First-principles data

## CdAtCl (C2, No. 5)
PET-MAD-S 1.6 (machine-learned potential) results
conventional cell volume (Z = 4): 470.7 Å³

## Sc$_{2}$Ge$_{2}$SeS$_{4}$ (P3m1, No. 156)
rVV10 results
unit-cell volume (9 atoms): 197.1 Å³